With r2SCAN meta-GGA, we obtain for Cu1 Ga1 Se4 Si1 in I-4, #82 (at T = 300 K) a lattice thermal conductivity within one 100 nm grain (a) of 2.9 W/(m K), a lattice thermal conductivity within one 100 nm grain (b) of 2.9 W/(m K) and a lattice thermal conductivity within one 100 nm grain (c) of 4.1 W/(m K).

With r2SCAN with HSE06 band edges, we obtain for S_{N} in C3 Co1 N3 Sr3 in P63/m, #176 (growth conditions giving the lowest defect formation energy) (remark: further charges may be stable) a formation energy with Fermi level at valence band top (charge +1) of 3.10 eV, a formation energy with Fermi level at valence band top (charge -1) of 4.26 eV, a formation energy with Fermi level at valence band top (charge -2) of 5.41 eV and a formation energy with Fermi level at valence band top (charge -3) of 7.31 eV.

With r2SCAN + spin-orbit coupling, we obtain for holes in CaBiGaB2O7 in Cmm2 a Seebeck coefficient at 600 K (doping 1e+18 per cm³) of 753 μV/K, a Seebeck coefficient at 600 K (doping 1e+19 per cm³) of 555 μV/K, a Seebeck coefficient at 600 K (doping 1e+20 per cm³) of 358 μV/K and a Seebeck coefficient at 600 K (doping 1e+21 per cm³) of 170 μV/K.

Calculations on LaScTe3 in Pnma (at 300 K) with r2SCAN+rVV10 yield a frequency below which heat is carried in 100 nm grains (50%) of 48 cm-1 and a frequency below which heat is carried in 100 nm grains (90%) of 132 cm-1.

Calculations on Ca1 La2 O4 in Fd-3m, #227 with HSE06 hybrid DFT yield a Poisson's ratio (Hill average) of 0.319, a longitudinal speed of sound in a polycrystal of 5.537 km/s, a transverse speed of sound in a polycrystal of 2.857 km/s and an elastic Debye temperature of 359.7 K.

Calculations on crystalline ReRh on amorphous HfO2 with 2 O/nm² between them with r2SCAN with HSE06 band edges (remark: a learned potential made the glass; doubtful) yield a hole barrier of 3.174 eV.

Calculations on ThHf2N4 in Pnma with r2SCAN+rVV10 yield a bulk modulus of 215 GPa.

With HSE06 hybrid DFT, we obtain for the (001) facet of Au2 Bi1 Sn1 in Pmmn, #59 (slab thickness = 7.8 Å) (remark: doubtful: it includes the strain energy of another functional's geometry) a surface energy of 0.4 J/m².